| crystal | symmetry | method | result |
|---|---|---|---|
| Rb<sub>6</sub>OBr<sub>4</sub> | R-3c | r2SCAN and r2SCAN+rVV10 | electronic part of the relative permittivity (ε<sub>el</sub>) 2.61; ionic dielectric constant ε<sub>ion</sub> 2.83; refraction index 1.62; birefringence δ 0.007; normal-incidence reflectance below the band gap 0.055; high-frequency polarizability α<sub>∞</sub> 32.8 Å³ per formula unit |
| BaSr2Si3O9 | P-1 | HSE06 hybrid DFT | electronic part of the relative permittivity (ε<sub>el</sub>) 2.74; refraction index 1.66; birefringence δ 0.025; normal-incidence reflectance below the band gap 0.061; high-frequency polarizability α<sub>∞</sub> 19.0 Å³ per formula unit |
| monazite-type NdAsO<sub>4</sub> | - | r2SCAN meta-GGA | electronic part of the relative permittivity (ε<sub>el</sub>) 3.57; ionic dielectric constant ε<sub>ion</sub> 8.42; refraction index 1.89; birefringence δ 0.073; normal-incidence reflectance below the band gap 0.095; high-frequency polarizability α<sub>∞</sub> 8.79 Å³ per formula unit |
| Sr<sub>3</sub>Al<sub>2</sub>WO<sub>9</sub> | P-3m1 | HSE06 hybrid DFT | electronic part of the relative permittivity (ε<sub>el</sub>) 3.98; refraction index 2.00; birefringence δ 0.001; normal-incidence reflectance below the band gap 0.110; high-frequency polarizability α<sub>∞</sub> 20.3 Å³ per formula unit |